DFT results

Formula  Space group  System  Theory  Remark  Result
Sr2GaNbO6  I4/m, #87  lithium replacing strontium (Li_{Sr})  r2SCAN with HSE06 band edges  further charges may be stable  PL FWHM (300 K, electron capture, initial charge 0) 0.68 eV
BaSi(PO4)2  C2/m  Cl on O's site, site 4i at 0.32 0 0.88  r2SCAN with HSE06 band edges  -  free-to-bound emission linewidth at 300 K (hole capture in charge state -1) 0.89 eV
scheelite-type barium molybdate  -  fluorine replacing oxygen (F_{O})  r2SCAN with HSE06 band edges  -  free-to-bound emission linewidth at 300 K (hole capture in charge state 0) 0.71 eV
ilmenite-type magnesium metagermanate  R-3, #148  vacant magnesium site (Va_{Mg})  r2SCAN with HSE06 band edges  further charges may be stable  PL FWHM (300 K, electron capture, initial charge -1) 0.75 eV
SrSnV2O8  C2/c  O vacancy, site 8f at 0.23 0.23 0.21  r2SCAN with HSE06 band edges  -  free-to-bound emission linewidth at 300 K (hole capture in charge state +1) 0.72 eV
chalcopyrite CuBSe2  -  magnesium replacing copper (Mg_{Cu})  r2SCAN with HSE06 band edges  -  free-to-bound emission linewidth at 300 K (hole capture in charge state 0) 0.40 eV
Ba2Mg(BO3)2  R-3m, #166  beryllium replacing boron (Be_{B})  r2SCAN with HSE06 band edges  further charges may be stable  PL FWHM (300 K, electron capture, initial charge 0) 0.72 eV
benitoite-type KMgP3O9  -  lithium replacing magnesium (Li_{Mg})  r2SCAN with HSE06 band edges  further charges may be stable  PL FWHM (300 K, electron capture, initial charge 0) 0.88 eV
wurtzite GaN  P63mc  interstitial Ru  r2SCAN with HSE06 band edges  -  free-to-bound emission linewidth at 300 K (hole capture in charge state +1) 0.58 eV
Ca2HfZrO6  P2_1/c, #14  antisite calcium on the zirconium sublattice (Ca_{Zr})  r2SCAN with HSE06 band edges  further charges may be stable  PL FWHM (300 K, electron capture, initial charge -1) 0.69 eV
La3GaO6  Cmc2_1, #36  chromium replacing gallium (Cr_{Ga})  r2SCAN with HSE06 band edges  -  free-to-bound emission linewidth at 300 K (hole capture in charge state 0) 0.74 eV
Ba4Sn3O10  I4/mmm, #139  potassium replacing barium (K_{Ba}), 4e site (0, 0, 0.3)  r2SCAN with HSE06 band edges  -  PL FWHM (300 K, electron capture, initial charge 0) 0.56 eV
Sc2CF2  P-3m1, #164  vacant scandium site (Va_{Sc})  r2SCAN+rVV10 with HSE06 band edges  -  PL FWHM (300 K, electron capture, initial charge -1) 0.45 eV
CdZn3Se4  P-43m, #215  vacant zinc site (Va_{Zn})  r2SCAN with HSE06 band edges  -  PL FWHM (300 K, electron capture, initial charge -1) 0.36 eV
MgCdTe2  Pmc2_1, #26  native cadmium interstitial (Cd_{i})  r2SCAN+rVV10 with HSE06 band edges  further charges may be stable  free-to-bound emission linewidth at 300 K (hole capture in charge state 0) 0.28 eV
Rb2CuTaSe4  Fddd  Co on Ta's site  r2SCAN+rVV10 with HSE06 band edges  further charges may be stable  free-to-bound emission linewidth at 300 K (hole capture in charge state -2) 0.26 eV
rutile titanium dioxide  P4_2/mnm, #136  phosphorus interstitial defect (P_{i})  DFT-HSE06  -  free-to-bound emission linewidth at 300 K (hole capture in charge state +4) 0.71 eV
Cu2InAlS4  I-4, #82  tin replacing indium (Sn_{In})  r2SCAN with HSE06 band edges  -  free-to-bound emission linewidth at 300 K (hole capture in charge state 0) 0.36 eV
AlV3O9  C2/c, #15  molybdenum replacing vanadium (Mo_{V}), on the 8f position with (x, y, z) = (0.12, 0.1, 0.18)  r2SCAN with HSE06 band edges  -  free-to-bound emission linewidth at 300 K (hole capture in charge state 0) 0.53 eV
Sr5Ga6O14  P21/c  Co on Ga's site, site 4e at 0.1 0.73 0.74  r2SCAN with HSE06 band edges  -  PL FWHM (300 K, electron capture, initial charge +1) 0.67 eV
geikielite (magnesium titanate)  -  vacant oxygen site (Va_{O})  r2SCAN with HSE06 band edges  further charges may be stable  free-to-bound emission linewidth at 300 K (hole capture in charge state +1) 0.68 eV
Sr2ZnP2  Cmc2_1, #36  vacant zinc site (Va_{Zn})  r2SCAN+rVV10 with HSE06 band edges  -  PL FWHM (300 K, electron capture, initial charge +2) 0.31 eV
SrVO2(SeO3)F  Pbca, #61  nitrogen replacing oxygen (N_{O}), Wyck. 8c, x/a = 0.23, y/b = 0.04, z/c = 0.06  r2SCAN with HSE06 band edges  further charges may be stable  PL FWHM (300 K, electron capture, initial charge 0) 0.64 eV
GaAl7N8  Cm, #8  antisite nitrogen on the gallium sublattice (N_{Ga})  DFT-HSE06  -  free-to-bound emission linewidth at 300 K (hole capture in charge state -1) 0.76 eV
Si2(CN2)N2  Aea2  interstitial Ta  DFT-HSE06  -  PL FWHM (300 K, electron capture, initial charge 0) 0.76 eV
IrP3O9  P-1, #2  vacant iridium site (Va_{Ir}), at (0, 0, 0), Wyckoff 1a  r2SCAN with HSE06 band edges  further charges may be stable  PL FWHM (300 K, electron capture, initial charge -2) 0.67 eV
Bi6ZnO7(PO4)2  C2, #5  erbium replacing bismuth (Er_{Bi}), Wyck. 4c, x/a = 0.03, y/b = 0.54, z/c = 0.74  r2SCAN with HSE06 band edges  -  PL FWHM (300 K, electron capture, initial charge +1) 0.69 eV
Cu2CdGeSe2S2  C2, #5  antimony replacing germanium (Sb_{Ge})  r2SCAN with HSE06 band edges  -  free-to-bound emission linewidth at 300 K (hole capture in charge state 0) 0.26 eV
ZrP2S6  P4_2/m, #84  vacant sulfur site (Va_{S}), Wyckoff 4j, x = 0.18, y = 0.84, z = 0  r2SCAN with HSE06 band edges  From another starting structure this defect rearranged the whole cell, so a lower form exists, its energies are upper limits, and its levels may be wrong  PL FWHM (300 K, electron capture, initial charge +1) 0.49 eV
Ba4Hf3O10  I4/mmm, #139  aluminum replacing hafnium (Al_{Hf}), 4e site (0, 0, 0.14)  r2SCAN with HSE06 band edges  -  PL FWHM (300 K, electron capture, initial charge 0) 0.62 eV
β-gallium oxide  -  platinum replacing gallium (Pt_{Ga}), 4i site at (0.34, 0, 0.19)  DFT-HSE06  further charges may be stable  free-to-bound emission linewidth at 300 K (hole capture in charge state 0) 0.78 eV
PdGeO4  C2/m, #12  nitrogen replacing oxygen (N_{O}), 4i site at (0.39, 0, 0.14)  r2SCAN+rVV10 with HSE06 band edges  -  free-to-bound emission linewidth at 300 K (hole capture in charge state -1) 0.46 eV